Simulation summary

BaZnO2 (R-3m, no. 166)
functional: DFT-LDA
ΔHf: -2.17 eV atom⁻¹

Sr3PbHf4Ge4O20 (P2)
functional: HSE06 hybrid DFT
calculated energy band gap: 5.29 eV

Rb2PdO2 (Immm, no. 71), (0 1 0) surface, d_slab = 9.2 Å
functional: r2SCAN+D3(BJ)-ATM
calculated energy band gap: 0.67 eV

Tl2Cu(SeO3)2 (C2/m)
functional: r2SCAN+rVV10
mh* along b: 2.5 m_e
hole effective mass at 11° from the c* axis: 3.4 m_e

F (Cmce, no. 64), at 1 GPa
functional: DFT-LDA
softest optical mode frequency at q = 0 (negative if unstable): 71.11 cm-1

C6H3F5O3Se (P-1, no. 2), at 0.5 GPa
functional: DD-r2SCANH
calculated energy band gap: 6.59 eV

NiPd3Se8 (C2/m)
functional: r2SCAN+rVV10
partial DOS of Ni 3d states at EF per eV and Ni atom: 0.58
partial DOS of Pd 4d states at EF per eV and Pd atom: 0.28
partial DOS of Se 4p states at EF per eV and Se atom: 0.38

Cs2Tl2ZnF6 (C2/m, no. 12)
functional: HSE06 hybrid DFT
calculated minimum vertical gap between the valence and conduction bands: 5.06 eV
calculated electronic band gap Eg with SOC included: 4.61 eV
calculated minimum vertical band gap in the presence of SOC: 4.91 eV